We ran revPBE on orthorhombic HfO2 in Pbcn and found that its cell volume is 151.8 Å³, its number of atoms in the cell is 12 and its volume per atom is 12.65 Å³.
When cubic Mn3Ni4O12Pb in Im-3 is calculated with PBE+U, the cell volume is 408.8 Å³ and the number of atoms in the cell is 40.
When monoclinic C5H4MgN2O5 in P21 is calculated with r²SCAN+rVV10, the cell volume (34 atoms) is 331.5 Å³ and the volume per atom is 9.750 Å³.
We ran LDA on cubic AlMoNiW in F-43m and found that its cell volume is 220.0 Å³ and its number of atoms in the cell is 16.
When orthorhombic Be2HN in Pna21 is calculated with r²SCAN, the cell volume (16 atoms) is 120.6 Å³ and the volume per atom is 7.540 Å³.
We ran TM on tetragonal Al2GaLu2N5 in I-4m2 and found that its cell volume (Z = 2) is 258.5 Å³.
When trigonal Cu4NiRh5 in P3m1 is calculated with r²SCAN, the cell volume (10 atoms) is 127.4 Å³.
When MgSnSSe in Cm is calculated with GGA-PBE, the cell volume (Z = 2) is 185.2 Å³ and the volume per atom is 23.15 Å³.
We ran r²SCAN+D3(BJ)-ATM on orthorhombic BiO4P in Cmcm and found that its cell volume (24 atoms) is 318.7 Å³.
We ran MACE-MPA-0 (machine-learned potential) on tetragonal BiCu3Te4 in I-42m and found that its cell volume (16 atoms) is 471.8 Å³ and its volume per atom is 29.49 Å³.
We ran r²SCAN on cubic Ge13Ho3Ir4 in Pm-3n and found that its cell volume (Z = 2) is 719.6 Å³ and its volume per atom is 17.99 Å³.
When cotunnite O2Ti is calculated with r²SCAN, the cell volume is 102.4 Å³ and the number of formula units Z is 4.
We ran GGA-PBEsol on rhombohedral Fe4Mn2Ni in R-3m and found that its cell volume (hexagonal axes) is 211.4 Å³, its number of formula units Z is 3 and its volume per atom is 10.07 Å³.
When orthorhombic CaCl2 in Pnnm is calculated with r²SCAN, the cell volume (6 atoms) is 168.6 Å³.
When BaPdAg2 in R-3m is calculated with PET-MAD-S 1.6 (machine-learned potential), the cell volume (hexagonal axes, 12 atoms) is 308.4 Å³ and the volume per atom is 25.70 Å³.
We ran r²SCAN on monoclinic OSc3Y in P21/c and found that its cell volume is 414.0 Å³ and its number of atoms in the cell is 20.